First-principles data

We ran r2SCAN+D3(BJ) on hexagonal SrAu5 (P6/mmm, no. 191) and found that its unit cell volume (Z = 1) is 127.5 Å³ and its volume per atom is 21.25 Å³.
We ran DFT-r2SCAN on cubic LaCu4Zn (F-43m, no. 216) and found that its volume of the unit cell is 375.4 Å³ and its number of atoms in the cell is 24.
We ran DFT-PBEsol on cubic BST50 (Fm-3m, no. 225) and found that its unit cell volume (40 atoms) is 486.4 Å³.
We ran DFT-r2SCAN on cubic V6FeCo (Pm-3, no. 200) and found that its volume of the unit cell (Z = 1) is 98.96 Å³.
When CoIr2NiSi2 (I-4) is calculated with r2SCAN+rVV10, the cell volume is 322.0 Å³, the number of formula units Z is 4 and the volume per atom is 13.42 Å³.
We ran DFT-r2SCAN on tetragonal NiZrWN4 (P4_122, no. 91) and found that its conventional cell volume (28 atoms) is 325.9 Å³.
We ran r2SCAN+rVV10 on Cs2NaBiBr6 (Fm-3m) and found that its volume of the conventional unit cell (Z = 4) is 1456 Å³.
When monoclinic TlBiO4 (P2/c, no. 13) is calculated with DFT-r2SCAN, the conventional cell volume (12 atoms) is 166.8 Å³ and the volume per atom is 13.90 Å³.
We ran SevenNet-0 (machine-learned potential) on tetragonal RhCoAl2 (P4/mmm, no. 123) and found that its unit-cell volume is 50.66 Å³ and its number of formula units Z is 1.
When YbNiGeF (P4/nmm) is calculated with DFT-r2SCAN, the unit cell volume is 123.3 Å³, the number of atoms in the cell is 8 and the volume per atom is 15.41 Å³.
When Sc5HfP6 (C2/m) is calculated with DFT-r2SCAN, the cell volume (24 atoms) is 445.7 Å³ and the volume per atom is 18.57 Å³.
We ran DFT-r2SCAN on cubic Mn3MoN4 (P-43m, no. 215) and found that its unit-cell volume is 98.00 Å³ and its number of atoms in the cell is 8.